First-principles data

When FeCeGe2 in P2_1/m, monoclinic is calculated with DFT (r2SCAN), the volume of the unit cell (8 atoms) is 156.2 Å³.
We ran DFT (PBEsol) on AlTa in Cmmm, orthorhombic and found that its volume of the conventional unit cell (Z = 6) is 196.9 Å³ and its volume per atom is 16.41 Å³.
We ran DFT (PBEsol) on Al2Y3 in P4/mbm, tetragonal and found that its cell volume (Z = 2) is 255.4 Å³.
When FeTa2Te6 in C2/m is calculated with r²SCAN+rVV10, the unit cell volume is 932.8 Å³, the number of atoms in the cell is 36 and the volume per atom is 25.91 Å³.
We ran DFT (PBEsol) on TiZrSr2O6 in P4/mmm, tetragonal and found that its volume of the conventional unit cell (10 atoms) is 129.3 Å³ and its volume per atom is 12.93 Å³.
When CsRhAs in P4/nmm is calculated with r²SCAN+rVV10, the cell volume V is 198.7 Å³ and the number of atoms in the cell is 6.
When Mg2HgZnTe4 in I-4 is calculated with r²SCAN+rVV10, the conventional cell volume is 517.0 Å³, the number of formula units Z is 2 and the volume per atom is 32.31 Å³.
When ordered W0.5Mo0.5O2 in Cm, monoclinic is calculated with PET-OMAD-S+D3(BJ) (machine-learned potential), the cell volume (12 atoms) is 134.3 Å³ and the volume per atom is 11.20 Å³.